First-principles data

SnAu2SbBi2 [#8]; PET-MAD-S 1.6 (machine-learned potential) (remark: doubtful: it relaxed to a cell whose proportions differ from the given one's by over 8%); cell volume V (Z = 2): 334.7 Å³
Ta4V2C3 [P3m1]; LDA; unit cell volume (9 atoms): 111.8 Å³